Formula & Functional & Total energy change from the initial state [eV] \\
\hline
Cu: the Cu(111) surface with 1 Cl, 2 Cu and 1 S added, structure b65cc6 & r²SCAN & -0.70 \\
Si supercell with 1 additional In, 2 additional Si and a net charge of +2 (structure no. 867067) & PBEsol & -1.36 \\
AlN: AlN with 2 O added and 3 N removed, in charge state +2, structure 1f754c & r²SCAN & -1.30 \\
Ru: the Ru(0001) surface with 1 N, 1 O, 1 Ru and 1 H added, structure 3b9266 & r²SCAN & 0.25 \\
HfO2: monoclinic HfO2 with 2 Al and 2 H added, and 2 Hf and 1 O removed, in charge state +2, structure 42f2a7 & r²SCAN & 0.05 \\
In2O3: In2O3 with 3 O removed, in charge state +2, structure b8d506 & r²SCAN & 0.12 \\
MoS2: monolayer MoS2 with 4 O added, structure 079e97 & r²SCAN & -6.80 \\
SiO2: α-quartz with 3 Ge and 1 O added, and 3 Si removed, in charge state −2, structure 19a4a7 & r²SCAN & -1.12 \\